Computed values

Crystal & Space group & Case & Functional & Result & experiment \\
\hline
La3IrSn3Ge2 & P-62m & - & r²SCAN & energy above hull 98 meV/atom; cohesive energy 4.82 eV/atom; states at Fermi level 0.59 per eV per atom; unenhanced Sommerfeld coefficient 12.42 mJ/(mol K²); density 8.13 g/cm³; formation energy with spin-orbit coupling -0.763 eV/atom & - \\
orthorhombic NiCo & Fddd & - & PBEsol+DMFT & electronic heat capacity coefficient γ 51.94 mJ/(mol K²) & - \\
tetragonal Ti4IrCo & P4/mmm & - & PBEsol+DMFT & electronic heat capacity coefficient γ 10.518 mJ/(mol K²) & - \\
cubic RhSn & P2_13 & - & PBEsol+DMFT & electronic heat capacity coefficient γ 1.390 mJ/(mol K²) & - \\
YSc3Pt4Sb4 & P-43m & - & PET-OMAD-S (machine-learned potential) & mean linear thermal expansion coefficient at 300 K 9.116 10⁻⁶/K; mean Grüneisen parameter at 300 K 1.730; heat capacity at constant pressure at 300 K 289.2 J/(mol K); entropy at 298.15 K 433.3 J/(mol K) & - \\
orthorhombic U2Fe3Si5 & Ibam & - & r²SCAN & energy above hull 8 meV/atom; cohesive energy 5.25 eV/atom; states at Fermi level 0.58 per eV per atom; unenhanced Sommerfeld coefficient 13.7 mJ/(mol K²); density 8.67 g/cm³; formation energy with spin-orbit coupling -0.438 eV/atom & - \\
cubic V6CoSn & Pm-3 & - & r²SCAN & energy above hull 110 meV/atom; cohesive energy 4.55 eV/atom; states at Fermi level 1.10 per eV per atom; unenhanced Sommerfeld coefficient 20.80 mJ/(mol K²); density 7.28 g/cm³; formation energy with spin-orbit coupling -0.044 eV/atom & - \\
Co2Ni9As & P4/mmm & -1.6% biaxial strain in the (001) plane & PBEsol+DMFT & electronic heat capacity coefficient γ 232.1 mJ/(mol K²) & - \\
monoclinic NaIn2UBr8 & P2/m & - & r2SCAN+rVV10 & energy above hull 123 meV/atom; cohesive energy 3.25 eV/atom; states at Fermi level 0.54 per eV per atom; unenhanced Sommerfeld coefficient 15.4 mJ/(mol K²); density 4.70 g/cm³; formation energy with spin-orbit coupling -1.220 eV/atom & - \\
Pt13In9 & - & - & r²SCAN & volume change on forming from the elements -10.60 %; heat of formation -1120.9 kJ/mol; energy above competing phases 117.3 kJ/mol & - \\
trigonal Ba3MgTaNbO9 & P3m1 & - & r²SCAN & vibrational entropy (50 K) 26 J/(mol K); vibrational entropy (100 K) 93 J/(mol K); vibrational entropy (200 K) 231 J/(mol K); vibrational entropy (298 K) 342 J/(mol K); vibrational entropy (600 K) 573 J/(mol K); vibrational entropy (1000 K) 758 J/(mol K) & - \\
rhombohedral calcium zirconate (CaZrO3) & R3c & - & r²SCAN & isochoric heat capacity (50 K) 11.0 J/(mol K); isochoric heat capacity (100 K) 39.5 J/(mol K); isochoric heat capacity (200 K) 80.5 J/(mol K); isochoric heat capacity (298 K) 99.5 J/(mol K); isochoric heat capacity (600 K) 117.0 J/(mol K); isochoric heat capacity (1000 K) 122.0 J/(mol K) & CaZrO3 (Pnma): heat capacity = 99.55 J/(mol K) (296.1 K) \\